With DFT (r2SCAN), we obtain for NaMnS2 in Pmn21 an E_form of -1.15 eV atom⁻¹.
With DFT (PBEsol), we obtain for monoclinic Ga2Cu2SeSTe2 in C2, #5 a softest optical mode frequency at q = 0 (negative if unstable) of 57.45 cm-1.